Computed values

ZrAu (Pmma) | r2SCAN | EPC constant λ 0.826 | average distance an electron travels between collisions at 300 K 2.596 nm
ordered Ta1.5Nb1.5Pt (#25) | PBEsol (remark: doubtful) | EPC constant λ 1.713 | average distance an electron travels between collisions at 300 K 0.757 nm
GaMgPdZr (#216) | r2SCAN | EPC constant λ 0.647 | average distance an electron travels between collisions at 300 K 3.964 nm
NiSc (#221) | PBEsol | EPC constant λ 0.263 | average distance an electron travels between collisions at 300 K 8.850 nm
ordered IrAl0.5Ga0.5 (#225) | PBEsol | EPC constant λ 0.166 | average distance an electron travels between collisions at 300 K 34.01 nm
β-zirconium monosilicide | r2SCAN | EPC constant λ 0.168 | average distance an electron travels between collisions at 300 K 19.06 nm
RhYZn (#63) | r2SCAN | EPC constant λ 0.363 | average distance an electron travels between collisions at 300 K 6.760 nm
N4YZr3 (#65) | r2SCAN | EPC constant λ 0.664 | average distance an electron travels between collisions at 300 K 5.618 nm
AlV (#8) | PBEsol | EPC constant λ 0.524 | average distance an electron travels between collisions at 300 K 2.306 nm
bcc vanadium | PBEsol | EPC constant λ 1.579 | average distance an electron travels between collisions at 300 K 1.597 nm [expt.: electron–phonon coupling constant 0.6 (empirical, from tunnelling, Tc and specific heat)]